At the DFT-r2SCAN level, CASN (CaAlSiN$_3$) in Cc, #9 shows a unit-cell volume of 280.6 Å³ and a number of formula units Z of 4. According to DFT-r2SCAN, barium nitride hydride (Ba$_2$NH) in P$\bar{3}$m1, #164 has a unit-cell volume (Z = 1) of 91.93 Å³. According to LAK, hexagonal diamond Si in P63/mmc has a unit-cell volume (4 atoms) of 81.52 Å³. At the r²SCAN+rVV10 level, Rb2FeBr5 in I4mm shows a unit-cell volume (Z = 2) of 556.5 Å³. At the DFT (LDA) level, FeCo$_2$NiB$_4$ in Pm, #6 shows a unit-cell volume (8 atoms) of 59.25 Å³ and a volume per atom of 7.407 Å³. At the vdW-DF2 level, InGaSeTe in R3m, #160 shows a unit-cell volume (hexagonal axes) of 827.7 Å³, a number of formula units Z of 6 and a volume per atom of 34.49 Å³. According to DFT-PBE, zincblende SiGe in F$\bar{4}$3m, #216 has a unit-cell volume of 175.6 Å³ and a number of atoms in the cell of 8. According to rigid-ion Morse (force field), rutile titanium dioxide has a unit-cell volume (6 atoms) of 62.80 Å³ and a volume per atom of 10.47 Å³. At the DFT-PBEsol level, Ti$_3$GeO$_8$ in Cm, #8 shows a unit-cell volume of 269.1 Å³ and a number of formula units Z of 2. According to DFT-r2SCAN, V4N3 in R-3m has a unit-cell volume (hexagonal axes) of 199.7 Å³ and a number of atoms in the cell of 21. According to DFT-HSE06, PbGe$_2$ in Imm2, #44 has a unit-cell volume (Z = 4) of 342.4 Å³. At the DFT-r2SCAN level, Zr3AlN in Cmcm shows a unit-cell volume (Z = 4) of 349.8 Å³.